Computed values

CrF8In2Ti (#2) (temp. 300 K) was studied in r2SCAN+U+rVV10, where its size of cubic forces relative to harmonic forces in per cent for classical thermal motion equals 21, its 4ph percentage of the scattering rate of heat-carrying modes equals 22 and its 100 × κ_C/(κ_P + κ_C) equals 27.
Within r²SCAN, AlAsO4 (Cmmm) is found to have a 1D u_rms(Al) at 298 K of 0.056 Å, a 1D u_rms(As) at 298 K of 0.046 Å and a 1D u_rms(O) at 298 K of 0.060 Å.
Fe2Ni (#71) was studied in PBEsol, where its near-Fermi-level density of states (DOS, window half-width ≈ 0.2 eV) equals 0.820 states/eV per atom, its average Fermi velocity equals 3.117 10⁵ m/s, its spin polarization near the Fermi level equals -51.40 %, its G_VRH equals 70.93 GPa, its VRH-averaged elastic modulus E equals 190.5 GPa and its maximum local spin moment equals 2.571 μ_B.
Within r²SCAN, Ga2Ge3In (#160) is found to have an enthalpy of formation of 0.0 eV atom⁻¹.
Within r²SCAN, SrNi3As2 (C2/m) is found to have an elastic stiffness constant C44 of 48.9 GPa, an elastic stiffness constant C55 of 52.0 GPa, an elastic stiffness constant C66 of 18.3 GPa, an elastic stiffness constant C15 of -14.5 GPa, an elastic stiffness constant C25 of 9.6 GPa and an elastic stiffness constant C35 of 9.5 GPa.
Within r2SCAN+rVV10, SrCuSb (P63/mmc) (at 300 K) is found to have a size of cubic forces relative to harmonic forces in per cent for classical thermal motion of 20, a 4ph percentage of the scattering rate of heat-carrying modes of 10 and a 100 × κ_C/(κ_P + κ_C) of 1.
Interstitial Se in Ba4SeS3 (Cmmm) (in the growth that favours it most) was studied in r2SCAN+rVV10 with HSE06 band edges, where its ΔE_f(q = +2) with the Fermi energy at the VBM equals 0.29 eV, its ΔE_f(q = 0) with the Fermi energy at the VBM equals 1.66 eV and its ΔE_f(q = -1) with the Fermi energy at the VBM equals 4.60 eV.
the (1 1 1) OTiZr3 surface (#221) (Zr3Ti-terminated, with O beneath) was studied in r²SCAN, where its E_vac − E_F equals 4.4 eV.